AgAlGeS4 (space group I-4, no. 82) by HSE06 -> optical dielectric constant 5.01, refractive index (RI) 2.24, optical birefringence 0.000, normal-incidence reflectance below the band gap 0.146, electronic part of the polarisability (α_el) 21.7 Å³ per formula unit
PbCoBr4 (space group Cmcm) by r2SCAN+U+rVV10 -> ΔE_hull 80 meV atom⁻¹, theoretical density 5.00 g/cm3, spin-orbit-corrected formation energy per atom -0.738 eV atom⁻¹
Hg3STe2 (space group Imm2, no. 44) by r2SCAN+rVV10 (remark: only rough, in a semimetal) -> middle principal plasma frequency normalised by the highest 0.58
film of cubic AlAs (110) on tetragonal SrWO4 (001) by r2SCAN+rVV10 with HSE06 band edges -> valence-band offset (AlAs minus SrWO4) 3.58 eV, conduction-band offset (AlAs minus SrWO4) -0.390 eV
Cu3LiTe4Zr (space group P-43m, no. 215), +1.2% [001]/[110] shear strain by HSE03 -> calculated E_gap 1.98 eV
LaMg4Y3 (space group P4/mmm, no. 123) by r²SCAN -> C11 83.9 GPa, C12 1.6 GPa, C13 34.5 GPa, C33 50.8 GPa, C44 36.6 GPa, C66 7.9 GPa
TaNbAl (space group I4mm) by PBEsol -> elastic constant C13 116.5 GPa, elastic constant C33 247.9 GPa, elastic constant C44 56.03 GPa, Drude plasma energy ħω_p averaged over directions 4.021 eV, ω_p (basal plane) 3.748 eV, unscreened plasma frequency along c 4.516 eV
Pa2PuRb3Te6 (space group C2/m, no. 12) by HSE06 -> calculated bandgap E_g for a single spin orientation 2.44 eV